Computed values

Calculations on Ni3ZnGaSn (space group P-6m2) with r2SCAN yield a total magnetic moment per atom of 0.0 μB/atom.
Calculations on trigonal Sn2BF4Cl3 (space group P31m) with the Bethe-Salpeter equation (on r2SCAN's bands) yield a BSE-calculated electron–hole binding energy of the lowest-lying spin-singlet exciton of 0.305 eV and a first bright exciton energy above S_1 of 0.000 meV.
With PBEsol+DMFT at 600 K, paramagnetic, we obtain for Mg2MnO3 (space group P-3m1) (double counting: following, kelvin: 600) a paramagnetic bandgap E_g calculated with DMFT of 4.6 eV, a maximum persistent local magnetic moment along one axis in the paramagnetic state (DMFT) of 4.8 μB and a largest instantaneous local magnetic moment along one axis from DMFT of 4.85 μB.
Calculations on orthorhombic PdSr2Ge2O7 (space group Cmcm) with r2SCAN yield a volume per atom of 16 Å3/atom.
Calculations on InGaPAs (space group Pmm2) (1 + 1 superlattice) with LDA (VWN) (remark: doubtful: the gap is so narrow that the bands may be crossed or inverted) yield a calculated energy band gap of 0.1 eV.
With G0W0 from HSE06, we obtain for tetragonal potassium chromium trifluoride (KCrF3) (space group I4/mcm) (start: HSE06) a G0W0 quasiparticle band gap with an HSE06 starting point of 5.38 eV, a G0W0/HSE06 lowest spin-allowed direct bandgap of 5.39 eV, a CBM exchange splitting (G0W0, HSE06 starting point) of 0.00 eV and a valence band edge spin splitting (HSE06+G0W0) of 0.00 eV.
With r2SCAN, we obtain for CaIn2P2 (space group P63/mmc) a formation energy per atom of -0.8 eV per atom.
With r2SCAN, we obtain for tetragonal RuBaSi (space group P4/nmm) a shear modulus μ of 17 GPa and a Young's modulus of elasticity of 40 GPa.